MgCdO2 [I-42d] was studied in PET-OMAD-S (machine-learned potential), where its lowest optical phonon frequency at Γ (imaginary shown as negative) equals 94.63 cm-1, its κ_l,avg (300 K) equals 13.64 W/m·K, its κ_L perpendicular to c at room temperature equals 13.81 W/m·K, its c-axis κ_lat at room temperature equals 13.30 W/m·K and its isotopically pure lattice thermal conductivity κ_pure at room temperature, averaged over x, y and z equals 14.23 W/m·K. Within DFT (PBEsol), La2Br4ICl [#38] (external pressure of 1 GPa) is found to have a lowest optical phonon frequency at Γ (imaginary shown as negative) of 53.72 cm-1, an orientationally averaged electronic relative permittivity ε_r,∞ of 4.892 and an orientationally averaged refractive index in the long-wavelength limit of 2.212. Within DFT (r2SCAN), CdLa2VO6 [#148] (with the lattice vectors of MgLa2VO6) is found to have a lowest optical phonon frequency at Γ (imaginary shown as negative) of -49.50 cm-1. MoNi3Zn2 [#123] was studied in DFT (PBEsol), where its lowest optical phonon frequency at Γ (imaginary shown as negative) equals 107.7 cm-1, its ρ_ph(300 K) in the ab plane equals 13.77 μΩ·cm, its c-axis electron-phonon resistivity at room temperature equals 13.08 μΩ·cm, its dimensionless electron–phonon coupling λ_el-ph equals 0.297 and its mean free path of electrons at room temperature equals 8.421 nm. orthorhombic PtGe (+1.5% biaxial strain parallel to (100)) was studied in DFT (r2SCAN), where its lowest optical phonon frequency at Γ (imaginary shown as negative) equals 32.79 cm-1. In6AlSb7 [#119] was studied in DFT (PBEsol), where its lowest optical phonon frequency at Γ (imaginary shown as negative) equals 27.93 cm-1, its κ_l,avg (300 K) equals 8.578 W/m·K, its κ_L perpendicular to c at room temperature equals 9.800 W/m·K and its isotopically pure lattice thermal conductivity κ_pure at room temperature, averaged over x, y and z equals 8.619 W/m·K. TiW2C2 [#71] was studied in PET-OMAD-S (machine-learned potential), where its lowest optical phonon frequency at Γ (imaginary shown as negative) equals 135.8 cm-1. SrLaAg2Ga2 [#164] was studied in hybrid DFT (HSE06) (remark: doubtful: it relaxed to a cell whose proportions differ from the given one's by over 8%), where its lowest optical phonon frequency at Γ (imaginary shown as negative) equals 72.36 cm-1.